tetragonal Sn2TiO6 (P42/mnm) (T/K = 600) was studied in r2SCAN meta-GGA, where its lattice thermal conductivity (a) equals 8.0 W/(m K), its lattice thermal conductivity (b) equals 8.0 W/(m K) and its lattice thermal conductivity (c) equals 9.6 W/(m K).
Within r2SCAN meta-GGA, trigonal AlBiTeO6 (P-31c) (T/K = 600) is found to have a lattice thermal conductivity (a) of 3.7 W/(m K), a lattice thermal conductivity (b) of 3.7 W/(m K) and a lattice thermal conductivity (c) of 2.6 W/(m K).
Within r²SCAN+rVV10, Ga3AlSb4 (P-43m) (at 300 K) is found to have a lattice thermal conductivity of 41 W/(m K), an isotopically pure lattice thermal conductivity of 42 W/(m K), a lattice thermal conductivity in 100 nm grains of 9.1 W/(m K), a lattice thermal diffusivity of 30 mm²/s, an isochoric heat capacity of 1.36 MJ/(m³ K) and a heat capacity weighted anharmonic linewidth percent of frequency of 0.46.
Within r2SCAN meta-GGA, AgRu(PO4)2 (C2/m) (at 300 K) is found to have a lattice thermal conductivity (a) of 2.8 W/(m K), a lattice thermal conductivity (b) of 4.3 W/(m K) and a lattice thermal conductivity (c) of 1.8 W/(m K).
monoclinic Rh3CuCa2O8 (Cm) (T/K = 600) was studied in r2SCAN meta-GGA, where its lattice thermal conductivity (a) equals 4.8 W/(m K), its lattice thermal conductivity (b) equals 5.7 W/(m K) and its lattice thermal conductivity (c) equals 4.2 W/(m K).
Within r²SCAN+rVV10, chalcopyrite SnCdSb2 (T/K = 600) is found to have a lattice thermal conductivity (a) of 2.2 W/(m K), a lattice thermal conductivity (b) of 2.2 W/(m K) and a lattice thermal conductivity (c) of 2.3 W/(m K).
Within r2SCAN meta-GGA, Nd2O2Se (P-3m1) (at 300 K) is found to have a lattice thermal conductivity of 13 W/(m K), an isotopically pure lattice thermal conductivity of 14 W/(m K), a lattice thermal conductivity in 100 nm grains of 8.1 W/(m K), a lattice thermal diffusivity of 7.0 mm²/s, an isochoric heat capacity of 1.86 MJ/(m³ K) and a heat capacity weighted anharmonic linewidth percent of frequency of 1.3.
cubic Ru2Y2O7 (Fd-3m) (T/K = 300) was studied in r2SCAN meta-GGA, where its lattice thermal conductivity equals 6.7 W/(m K), its isotopically pure lattice thermal conductivity equals 6.7 W/(m K), its lattice thermal conductivity in 100 nm grains equals 3.6 W/(m K), its lattice thermal diffusivity equals 2.5 mm²/s, its isochoric heat capacity equals 2.70 MJ/(m³ K) and its heat capacity weighted anharmonic linewidth percent of frequency equals 2.8.
Within r2SCAN meta-GGA, orthorhombic ZrCrAgS4 (Imma) (T/K = 300) is found to have a lattice thermal conductivity of 2.3 W/(m K), an isotopically pure lattice thermal conductivity of 2.3 W/(m K), a lattice thermal conductivity in 100 nm grains of 1.6 W/(m K), a lattice thermal diffusivity of 1.2 mm²/s, an isochoric heat capacity of 1.83 MJ/(m³ K) and a heat capacity weighted anharmonic linewidth percent of frequency of 3.2.
Cu6TaNbSe8 (F-43m) (at 300 K) was studied in r2SCAN meta-GGA, where its lattice thermal conductivity equals 5.8 W/(m K), its isotopically pure lattice thermal conductivity equals 5.8 W/(m K), its lattice thermal conductivity in 100 nm grains equals 2.4 W/(m K), its lattice thermal diffusivity equals 3.4 mm²/s, its isochoric heat capacity equals 1.72 MJ/(m³ K) and its heat capacity weighted anharmonic linewidth percent of frequency equals 1.9.
Within r²SCAN+rVV10, trigonal BiTeI (P3m1) (T/K = 600) is found to have a lattice thermal conductivity (a) of 1.4 W/(m K), a lattice thermal conductivity (b) of 1.4 W/(m K) and a lattice thermal conductivity (c) of 0.36 W/(m K).
triclinic GaSrS3 (P-1) (T/K = 300) was studied in r2SCAN meta-GGA, where its lattice thermal conductivity equals 2.0 W/(m K), its isotopically pure lattice thermal conductivity equals 2.0 W/(m K), its lattice thermal conductivity in 100 nm grains equals 1.4 W/(m K), its lattice thermal diffusivity equals 1.3 mm²/s, its isochoric heat capacity equals 1.57 MJ/(m³ K) and its heat capacity weighted anharmonic linewidth percent of frequency equals 3.0.